{"formula": "C5PbSi4", "sg": "I-4", "xc": "PET-MAD-S 1.6 (machine-learned potential)", "unit cell volume (20 atoms) [Å³]": 233.2}
{"formula": "AgO4Sr2", "sg": "I4/mmm", "xc": "MS-PBEl", "cell volume V (Z = 2) [Å³]": 209.2, "volume per atom [Å³]": 14.94}
{"formula": "GeNdPt", "sg": "I41md", "xc": "r²SCAN", "conventional cell volume (Z = 4) [Å³]": 265.9, "volume per atom [Å³]": 22.16}
{"formula": "Co4NbV3", "sg": "I4/mmm", "xc": "r2SCAN+rVV10", "cell volume V [Å³]": 191.2, "number of formula units Z": 2}